At the r2SCAN level, AcGeRuO6 (space group P-31c, trigonal) shows a Ru spin moment magnitude (with SOC) of 1.57 μB.
At the r2SCAN level, Cr4RuIr3 (space group I4/mmm, tetragonal) shows a Cr spin moment magnitude (with SOC) of 2.61 μB.
At the r2SCAN+U level, Ba3MnTa2O9 (space group P-3m1, trigonal) shows a Mn spin moment magnitude (with SOC) of 4.24 μB.
At the r2SCAN level, Y2Sc3PuS6 (space group C2/m) shows a Pu spin moment magnitude (with SOC) of 4.74 μB and a total spin magnetic moment with spin-orbit coupling of 5.33 μB per formula unit.
At the r2SCAN level, La2PaPuN6 (space group P21/c, monoclinic) shows a Pu spin moment magnitude (with SOC) of 1.21 μB.
According to r2SCAN+U, Ag2PbPuCl8 (space group P-1) has a Pu spin moment magnitude (with SOC) of 3.81 μB.
According to r2SCAN+U, Ni3Sn2V(PO4)6 (space group R3, rhombohedral) has a Ni spin moment magnitude (with SOC) of 1.71 μB, a V spin moment magnitude (with SOC) of 0.82 μB and a total spin magnetic moment with spin-orbit coupling of 3.00 μB per formula unit.
At the r2SCAN+rVV10 level, CsIn2NpBr6 (space group R3) shows a Np spin moment magnitude (with SOC) of 3.62 μB and a total spin magnetic moment with spin-orbit coupling of 3.88 μB per formula unit.
At the r2SCAN+rVV10 level, Cs3Ca2NpS6 (space group C2/m) shows a Np spin moment magnitude (with SOC) of 2.19 μB and a total spin magnetic moment with spin-orbit coupling of 1.90 μB per formula unit.
At the r2SCAN level, Ra2CmTaO6 (space group Fm-3m, cubic) shows a Cm spin moment magnitude (with SOC) of 6.16 μB and a total spin magnetic moment with spin-orbit coupling of 6.83 μB per formula unit.
At the r2SCAN level, CoPt2Cu (space group P4/mmm, tetragonal) shows a Co spin moment magnitude (with SOC) of 2.22 μB, a Pt spin moment magnitude (with SOC) of 0.27 μB and a total spin magnetic moment with spin-orbit coupling of 2.64 μB per formula unit.
At the r2SCAN level, TaFe2Ni9 (space group P4/mmm, tetragonal) shows a Fe spin moment magnitude (with SOC) of 3.27 μB.
According to r2SCAN, Ra2Eu(BO3)2 (space group C2/m) has a Eu spin moment magnitude (with SOC) of 6.66 μB and a total spin magnetic moment with spin-orbit coupling of 6.96 μB per formula unit.
At the r2SCAN+rVV10 level, C8H16I4O4U (space group P21/c) shows a U spin moment magnitude (with SOC) of 1.74 μB.
According to r2SCAN, Na3Y2NpS6 (space group C2/m) has a Np spin moment magnitude (with SOC) of 3.47 μB.
According to r2SCAN+rVV10, K4NpPu3S8 (space group R-3m, rhombohedral) has a Np spin moment magnitude (with SOC) of 3.41 μB, a Pu spin moment magnitude (with SOC) of 4.60 μB and a total spin magnetic moment with spin-orbit coupling of 18.41 μB per formula unit.
At the r2SCAN level, CeThPu2N4 (space group P2/m) shows a Ce spin moment magnitude (with SOC) of 0.44 μB, a Pu spin moment magnitude (with SOC) of 4.19 μB and a N spin moment magnitude (with SOC) of 0.13 μB.
At the r2SCAN level, Mn3CrTe4 (space group P-3m1, trigonal) shows a Mn spin moment magnitude (with SOC) of 4.35 μB, a Cr spin moment magnitude (with SOC) of 3.64 μB and a total spin magnetic moment with spin-orbit coupling of 0.97 μB per formula unit.
According to r2SCAN, TiV2Sn (space group P42/mmc, tetragonal) has a V spin moment magnitude (with SOC) of 1.77 μB.
At the r2SCAN+U level, Ca2CoNpO6 (space group P21/c, monoclinic) shows a Co spin moment magnitude (with SOC) of 2.58 μB, a Np spin moment magnitude (with SOC) of 1.08 μB and a total spin magnetic moment with spin-orbit coupling of 3.95 μB per formula unit.
At the r2SCAN level, Ba2AmTeO6 (space group R-3, rhombohedral) shows an Am spin moment magnitude (with SOC) of 5.12 μB and a total spin magnetic moment with spin-orbit coupling of 5.83 μB per formula unit.
At the r2SCAN+U level, CaYPuO6 (space group P-31c, trigonal) shows a Pu spin moment magnitude (with SOC) of 1.12 μB and a total spin magnetic moment with spin-orbit coupling of 0.96 μB per formula unit.
At the r2SCAN+U level, Rb2UPuO6 (space group Fm-3m, cubic) shows a Pu spin moment magnitude (with SOC) of 3.38 μB and a total spin magnetic moment with spin-orbit coupling of 3.83 μB per formula unit.
According to r2SCAN+U, Cs2PuO2Br4 (space group P21/c, monoclinic) has a Pu spin moment magnitude (with SOC) of 1.51 μB and a total spin magnetic moment with spin-orbit coupling of 1.86 μB per formula unit.